Calculations on Ni1 Si1 Sr2 [Amm2, No. 38] with r2SCAN meta-GGA yield an energy above hull of 99 meV/atom, a cohesive energy of 3.56 eV/atom, a states at Fermi level of 0.43 per eV per atom, an unenhanced Sommerfeld coefficient of 4.00 mJ/(mol K²) and a density of 4.00 g/cm³.
Calculations on Sc4NiGa [C2/c] with r2SCAN meta-GGA yield an energy above hull of 99 meV/atom, a cohesive energy of 4.30 eV/atom, a states at Fermi level of 0.87 per eV per atom, an unenhanced Sommerfeld coefficient of 12.24 mJ/(mol K²) and a density of 4.14 g/cm³.
Calculations on As2 Hf3 P2 Ti1 [P3m1, No. 156] with r2SCAN meta-GGA yield an energy above hull of 4 meV/atom, a cohesive energy of 5.85 eV/atom, a states at Fermi level of 0.28 per eV per atom, an unenhanced Sommerfeld coefficient of 5.20 mJ/(mol K²), a density of 9.11 g/cm³ and a formation energy with spin-orbit coupling of -1.319 eV/atom.
Calculations on Ga1 Mo1 Ni2 [P4/mmm, No. 123] with r2SCAN meta-GGA yield an energy above hull of 81 meV/atom, a cohesive energy of 4.61 eV/atom, a states at Fermi level of 0.80 per eV per atom, an unenhanced Sommerfeld coefficient of 7.56 mJ/(mol K²) and a density of 9.50 g/cm³.